Computed values

## Cu2AgLiO2 (space group Ibam)
r2SCAN meta-GGA results
average atomic basin volume of lithium from Bader analysis: 3.0 Å³
average atomic basin volume of silver from Bader analysis: 17.2 Å³
average atomic basin volume of copper from Bader analysis: 13.6 Å³
average atomic basin volume of oxygen from Bader analysis: 12.4 Å³

## zinc phosphorus trisulfide (space group C2/m), on the r2SCAN+rVV10 structure
DD-r²SCANH with spin-orbit coupling results
computed minimum vertical gap between the valence and conduction bands: 3.95 eV

## C26H18Cl6FeN10S2 (space group P-1)
r²SCAN+rVV10 results
Vzz at the Fe nucleus: -2.96 ×10²¹ V/m²
asymmetry parameter of the electric field gradient at Fe: 0.22
Vzz at the S nucleus: 21.5 ×10²¹ V/m²
asymmetry parameter of the electric field gradient at S: 0.03
magnitude of the S quadrupole coupling constant: 36.0 MHz
highest S NQR frequency: 18.0 MHz

## Bi2O3 (space group P21/c), S on O's site, site 4e at 0.07 0.13 0.82
HSE06 hybrid DFT results
E(3+/2+) - E_VBM: 0.78 eV
E_CBM - E(3+/2+): 2.56 eV
E(2+/0) - E_VBM: 0.97 eV
E_CBM - E(2+/0): 2.36 eV

## W2HfSi6 (space group C222)
AM05 results
cell volume per atom: 14.0 Å^3/atom

## T′-neodymium cuprate, at 600 K
r2SCAN meta-GGA results
wavenumber below which vibrational modes carry 50% of the heat current: 89 cm-1
wavenumber below which vibrational modes carry 90% of the heat current: 424 cm-1

## ordered Mg0.5Cd0.5Se (space group P3m1)
r²SCAN+rVV10 results
effective mass of conduction electrons within the a–b plane: 0.16 m_0
electron effective mass along [001]: 0.17 m_0

## SmTlSe2 (space group R-3m), hole carriers
HSE06 hybrid DFT results
thermoelectric power at 300 K and a carrier density of 1e+18 cm⁻³: 325 μV/K
thermoelectric power at 300 K and a carrier density of 1e+19 cm⁻³: 146 μV/K
thermoelectric power at 300 K and a carrier density of 1e+20 cm⁻³: 42 μV/K

## PdSrBa (space group Imma)
r2SCAN meta-GGA results
shortest Sr–Pd distance: 3.05 angstrom
shortest Ba–Pd distance: 3.14 angstrom

## InPd7Ca2P3 (space group I-4m2)
r2SCAN meta-GGA results
reflectance dip wavelength: 480 nm
R at the reflectance dip: 46 %

## Ga6Al2Y (space group P6/mmm)
PBEsol+SOC results
remark: doubtful: the k-mesh, or the interpolation on it, may be too coarse
density of states N(E) averaged over approximately EF ± 0.2 eV: 0.355 states/eV per atom

## Sr3Rh3Ga8 (space group Immm)
r2SCAN meta-GGA results
mean Bader effective charge QB of Sr: 1.33 e
mean Bader effective charge QB of Rh: -0.85 e
mean Bader effective charge QB of Ga: -0.18 e

## BiYLa (space group I4/mmm)
r²SCAN+rVV10 results
absorption cross section per unit volume of a small sphere in water from 400 to 700 nm: 17 μm²/μm³
absorption cross section per unit volume of a small sphere in water from 700 to 1350 nm: 6.9 μm²/μm³

## cadmium orthosilicate (space group P-3m1)
GGA-PBEsol results
remark: without LO-TO splitting
highest phonon wavenumber at q = 0 (without LO–TO splitting): 893 cm-1

## NiMg4 (space group Ibam)
r2SCAN meta-GGA results
product of resistivity and electron mean free path along the least favourable axis: 21.1 ×10⁻¹⁶ Ω m²

## calcite-type gallium borate
r2SCAN meta-GGA results
percentage change in lattice constant a for a volume change of 1%: 0.24
Δc/c (%) per 1% ΔV/V: 0.51